DFT results

Task: estimate the DFT (PBE) result for cubic perovskite CsCdF3 (space group Pm-3m).
Answer: unit cell volume 94.04 Å³ and number of formula units Z 1

Task: estimate the PET-MAD-S 1.6 (machine-learned potential) result for Ba$_{2}$SrTeO$_{6}$ (space group R-3).
Answer: unit cell volume (hexagonal axes) 477.4 Å³ and number of formula units Z 3

Q: What does DFT (r2SCAN) give for MgHgO$_{2}$ (space group P3m1)?
A: The cell volume V (4 atoms) is 57.54 Å³.

Task: estimate the DFT (r2SCAN) result for Pd8TeSe2 (space group C2/m).
Answer: unit cell volume 369.4 Å³ and number of atoms in the cell 22

Task: estimate the mBEEF result for Mg$_{3}$P$_{2}$ (space group C2/m).
Answer: unit cell volume 589.6 Å³ and number of atoms in the cell 30

Task: estimate the DFT-LDA result for SiGe (space group Pmma).
Answer: unit-cell volume 83.73 Å³, number of formula units Z 2 and volume per atom 20.93 Å³

Task: estimate the DFT (r2SCAN) result for Pd$_{2}$Fe$_{7}$ (space group P-31m) (remark: doubtful: the cells may be in different spin or electronic states, so their differences needn't come from the stated change).
Answer: unit cell volume 116.6 Å³ and number of atoms in the cell 9

Task: estimate the PET-OMAD-S (machine-learned potential) result for Na$_{2}$ICl (space group P4/mmm).
Answer: conventional cell volume (4 atoms) 112.4 Å³

Task: estimate the DFT (r2SCAN) result for MgZr$_{2}$Au (space group P4mm).
Answer: unit cell volume (4 atoms) 84.48 Å³

Q: What does hybrid DFT (HSE06) give for CuMg$_{2}$AlSe$_{4}$ (space group I-42m)?
A: The cell volume V (16 atoms) is 386.1 Å³.

Task: estimate the r2SCAN+rVV10 result for Cd(OH)2 (space group P-3m1).
Answer: unit cell volume (5 atoms) 48.50 Å³

Task: estimate the DFT (r2SCAN) result for SnAs$_{3}$ (space group R-3m).
Answer: volume of the unit cell (hexagonal axes, 24 atoms) 585.8 Å³

Q: What does r2SCAN+U give for Fe$_{7}$O$_{9}$F$_{3}$ (space group P1)?
A: The conventional cell volume (19 atoms) is 204.4 Å³.

Task: estimate the DFT (r2SCAN) result for In$_{4}$Al$_{3}$P$_{4}$Sb$_{3}$ (space group R3m).
Answer: unit cell volume (hexagonal axes, 42 atoms) 1142 Å³ and volume per atom 27.19 Å³

Task: estimate the DFT (r2SCAN) result for LaZrTa$_{5}$W$_{3}$ (space group P4/nmm).
Answer: cell volume V 390.4 Å³ and number of formula units Z 2

Task: estimate the LAK result for Ta$_{2}$TiN$_{3}$ (space group P-62c).
Answer: cell volume 136.3 Å³ and number of formula units Z 2

Task: estimate the hybrid DFT (HSE06) result for AgTaSe3 (space group Cmcm).
Answer: unit cell volume 428.6 Å³ and number of formula units Z 4

Task: estimate the r2SCAN+rVV10 result for Si$_{2}$O(BO$_{3}$)$_{2}$ (space group Cm).
Answer: volume of the unit cell (22 atoms) 359.0 Å³

Task: estimate the r2SCAN+D4 result for GeH$_{4}$ (space group P2$_{1}$/c).
Answer: unit cell volume (Z = 4) 266.8 Å³ and volume per atom 13.34 Å³

Q: What does DFT (r2SCAN) give for Lu$_{2}$Si$_{2}$O$_{7}$ (space group P4$_{3}$2$_{1}$2)?
A: The cell volume is 513.7 Å³ and the number of atoms in the cell is 44.

Task: estimate the DFT (PBE) result for CoAgSn2 (space group P-3m1).
Answer: conventional cell volume 82.66 Å³, number of formula units Z 1 and volume per atom 20.66 Å³

Task: estimate the DFT (r2SCAN) result for MnRh$_{12}$Ir$_{3}$ (space group P4/mmm).
Answer: unit cell volume 221.1 Å³ and number of atoms in the cell 16

Q: What does DFT (PBEsol) give for NbWRuC3 (space group Cm)?
A: The unit cell volume (Z = 2) is 123.9 Å³.

Q: What does SevenNet-l3i5+D3(BJ) (machine-learned potential) give for MgHgZnTe$_{3}$ (space group Imm2)?
A: The unit cell volume is 385.8 Å³ and the number of formula units Z is 2.

Q: What does DFT (PBEsol) give for layered LiCoO2 (space group R-3m)?
A: The unit cell volume (hexagonal axes, Z = 3) is 94.69 Å³.

Q: What does r2SCAN0 give for filled skutterudite LaFe$_{4}$Sb$_{12}$?
A: The conventional cell volume is 805.8 Å³, the number of atoms in the cell is 34 and the volume per atom is 23.70 Å³.

Q: What does r2SCAN+rVV10 give for olivine LiMgPO$_{4}$?
A: The volume of the conventional unit cell is 275.8 Å³ and the number of formula units Z is 4.

Q: What does HISS give for LaAgTe (space group P4/nmm)?
A: The unit cell volume (6 atoms) is 179.8 Å³.

Q: What does DFT (PBE) give for CoNiF$_{4}$ (space group Cmmm)?
A: The cell volume V (12 atoms) is 141.5 Å³ and the volume per atom is 11.79 Å³.

Task: estimate the DFT (r2SCAN) result for Y4SbS2 (space group Cmcm).
Answer: unit cell volume 694.4 Å³ and number of atoms in the cell 28

Task: estimate the DFT (PBEsol) result for Nb3CN2 (space group C2/m).
Answer: unit cell volume (Z = 4) 257.0 Å³

Q: What does PET-OMat-S (machine-learned potential) give for Hf$_{6}$InN (space group R-3)?
A: The unit cell volume (hexagonal axes, 24 atoms) is 476.5 Å³.